Calculated properties

1. tetragonal CeZn₁₁ in I4₁/amd, No. 141: r²SCAN energy above the hull (EAH) 0.0 meV/atom, cohesion energy 1.93 eV per atom, crystallographic density D_x 7.63 g/cm3 [experimental value: density = 7.32 g/cm³ (BaCd11 type, X-ray density, X-ray powder diffraction)]
2. MgS₀.₃₇₅Se₀.₆₂₅/MgSe₀.₉₃₇₅Te₀.₀₆₂₅, coherently strained to (001)-oriented InP: HSE06+SOC conduction band offset (MgSe₀.₉₃₇₅Te₀.₀₆₂₅ relative to MgS₀.₃₇₅Se₀.₆₂₅) -0.039 eV, valence band offset (MgS₀.₃₇₅Se₀.₆₂₅ relative to MgSe₀.₉₃₇₅Te₀.₀₆₂₅) -0.464 eV, calculated bandgap of MgS₀.₃₇₅Se₀.₆₂₅ 3.686 eV, calculated bandgap of MgSe₀.₉₃₇₅Te₀.₀₆₂₅ 3.183 eV
3. monoclinic C₁₃H₉ClN₂O₂ in P2₁, No. 4: r2SCAN+rVV10 energy above the hull (EAH) 337 meV/atom, cohesion energy 5.19 eV per atom, crystallographic density D_x 1.63 g/cm3
4. monoclinic Sc₂TiTaN₄ in P2/m, No. 10: r²SCAN density of states at the Fermi energy 0.34 per eV per atom
5. monoclinic ZrTiBr₄ in Cm, No. 8: r2SCAN+U+rVV10 exfoliation energy 14.8 meV/Å², E_exf 55 meV/atom, monolayer ionization potential 4.38 eV, monolayer electron affinity 3.53 eV
6. cubic MgRh₂Sn in Fm3̄m, No. 225: r²SCAN Im ε_inter at ħω = 0.5 eV 18, Im ε_inter at ħω = 0.75 eV 25, Im ε_inter at ħω = 1 eV 22, Im ε_inter at ħω = 1.25 eV 20, Im ε_inter at ħω = 1.5 eV 17, Im ε_inter at ħω = 2 eV 16
7. Ag3Al2F9 in R-3c: r²SCAN electron effective mass m* 0.51 m_0
8. PdSi2 in Fm-3m: r²SCAN crystallographic density D_x 5.63 g/cm3, energy above the lowest-energy combination of other phases 196 meV/atom, cohesion energy 4.62 eV per atom, electronic DOS g(E_F) 0.28 per eV per atom
9. hexagonal CaCuSn in P6̄2m, No. 189: r2SCAN+D3(BJ) E_form -0.42 eV per atom
10. monoclinic Pd₂Te₂Se in P2₁/m, No. 11: r²SCAN reflectance at 450 nm 60 %, reflectance at 550 nm 65 %, reflectance at 633 nm 65 %, reflectance at 650 nm 66 %
11. orthorhombic Rb(H₂SeO₃)(HSeO₃) in P2₁2₁2₁, No. 19: r²SCAN (remark: has imaginary modes) largest imaginary phonon frequency -25 cm-1, maximum phonon frequency 2994 cm-1, highest Γ-point LO phonon wavenumber 2994 cm-1
12. tetragonal ScAuP₂ in P4/nmm, No. 129: r²SCAN L* 78, a* value -1, colour coordinate b* 7, C* (CIELAB color) 7